{"compound": "AlIrRuY2", "space_group": "Imm2", "method": "r2SCAN meta-GGA", "electronic DOS at the Fermi energy [per eV per atom]": 0.47}
{"compound": "RhNbTa2", "space_group": "P4/mmm", "method": "r2SCAN meta-GGA", "electronic DOS at the Fermi energy [per eV per atom]": 0.82}
{"compound": "YRuPtGe2", "space_group": "I-4m2", "method": "r2SCAN meta-GGA", "electronic DOS at the Fermi energy [per eV per atom]": 0.39}
{"compound": "Ta4Ru5Sn", "space_group": "P4/mmm", "method": "r2SCAN meta-GGA", "electronic DOS at the Fermi energy [per eV per atom]": 0.80}
{"compound": "SrIr2Si2", "space_group": "P4/nmm", "method": "r2SCAN meta-GGA", "electronic DOS at the Fermi energy [per eV per atom]": 0.40}
{"compound": "Au3Ir2Ti3", "space_group": "P-62m", "method": "r2SCAN meta-GGA", "electronic DOS at the Fermi energy [per eV per atom]": 0.64}
{"compound": "Pt2MgGe", "space_group": "Cmcm", "method": "r2SCAN meta-GGA", "electronic DOS at the Fermi energy [per eV per atom]": 0.23}
{"compound": "ordered Mg1.5Zn1.5Pd", "space_group": "Cmcm", "method": "r2SCAN meta-GGA", "electronic DOS at the Fermi energy [per eV per atom]": 0.36}
{"compound": "FeY2O5", "space_group": "Pnma", "method": "r2SCAN+U", "electronic DOS at the Fermi energy [per eV per atom]": 0.062}
{"compound": "Ti2NbMn", "space_group": "P4/mmm", "method": "r2SCAN meta-GGA", "electronic DOS at the Fermi energy [per eV per atom]": 0.75}
{"compound": "PaRa3O6", "space_group": "R-3", "method": "r2SCAN meta-GGA", "electronic DOS at the Fermi energy [per eV per atom]": 0.45}
{"compound": "YPd2Ga2", "space_group": "I4/mmm", "method": "r2SCAN meta-GGA", "electronic DOS at the Fermi energy [per eV per atom]": 0.56}
{"compound": "ScPt2Ga", "space_group": "I4/mmm", "method": "r2SCAN meta-GGA", "electronic DOS at the Fermi energy [per eV per atom]": 0.18}
{"compound": "Tm8Rh5C12", "space_group": "C2/m", "method": "r2SCAN meta-GGA", "electronic DOS at the Fermi energy [per eV per atom]": 0.18}
{"compound": "SrRu2C2", "space_group": "Fddd", "method": "r2SCAN meta-GGA", "electronic DOS at the Fermi energy [per eV per atom]": 0.18}
{"compound": "Ce2Ni3CuSi4", "space_group": "P-4m2", "method": "r2SCAN meta-GGA", "electronic DOS at the Fermi energy [per eV per atom]": 0.60}
{"compound": "Sn2La4P", "space_group": "C2/m", "method": "r2SCAN meta-GGA", "electronic DOS at the Fermi energy [per eV per atom]": 0.67}
{"compound": "FeMgO3", "space_group": "Pnma", "method": "r2SCAN+U", "electronic DOS at the Fermi energy [per eV per atom]": 0.13}
{"compound": "Y6C2Te3Se", "space_group": "C2/m", "method": "r2SCAN meta-GGA", "electronic DOS at the Fermi energy [per eV per atom]": 0.40}
{"compound": "Zn4PtRh", "space_group": "C2/m", "method": "r2SCAN meta-GGA", "electronic DOS at the Fermi energy [per eV per atom]": 0.28}
{"compound": "Al2Cu5Sc", "space_group": "P4/mmm", "method": "r2SCAN meta-GGA", "electronic DOS at the Fermi energy [per eV per atom]": 0.33}
{"compound": "AgPtSr2", "space_group": "Amm2", "method": "r2SCAN meta-GGA", "electronic DOS at the Fermi energy [per eV per atom]": 0.41}
{"compound": "CuBa2S3", "space_group": "Immm", "method": "r2SCAN+rVV10", "electronic DOS at the Fermi energy [per eV per atom]": 0.11}
{"compound": "Cu2Y3Ge3", "space_group": "Cmcm", "method": "r2SCAN meta-GGA", "electronic DOS at the Fermi energy [per eV per atom]": 0.36}
{"compound": "V4CTe5", "space_group": "C2/m", "method": "r2SCAN+rVV10", "electronic DOS at the Fermi energy [per eV per atom]": 0.40}
{"compound": "Sc3Ni2Al7", "space_group": "R-3m", "method": "r2SCAN meta-GGA", "electronic DOS at the Fermi energy [per eV per atom]": 0.48}
{"compound": "In3ZnSc12", "space_group": "P4/mmm", "method": "r2SCAN meta-GGA", "electronic DOS at the Fermi energy [per eV per atom]": 0.72}
{"compound": "Ca3Ag5Al6", "space_group": "Pmmn", "method": "r2SCAN meta-GGA", "electronic DOS at the Fermi energy [per eV per atom]": 0.38}
{"compound": "Ba8InSn2", "space_group": "C2/m", "method": "r2SCAN meta-GGA", "electronic DOS at the Fermi energy [per eV per atom]": 0.32}
{"compound": "Sr2ZnReO6", "space_group": "I4/m", "method": "r2SCAN meta-GGA", "electronic DOS at the Fermi energy [per eV per atom]": 0.25}
{"compound": "In2Ga", "space_group": "I4/mcm", "method": "r2SCAN meta-GGA", "electronic DOS at the Fermi energy [per eV per atom]": 0.39}
{"compound": "MoTa3", "space_group": "P4/nmm", "method": "r2SCAN meta-GGA", "electronic DOS at the Fermi energy [per eV per atom]": 1.09}